Calculated properties

When Sn2CaI6 (R-3m, no. 166) is calculated with r2SCAN+rVV10, the hull distance is 1 meV atom⁻¹, the cohesive energy per atom is 2.95 eV/atom, the density is 4.72 g/cm3 and the heat of formation with spin-orbit effects included is -0.944 eV/atom.
When HoSF (P4/nmm, no. 129) is calculated with r2SCAN with spin–orbit coupling, the relaxation-time-normalized electrical conductivity of the undoped crystal at 900 K is 0.00020 ×10¹⁸ per Ω m s.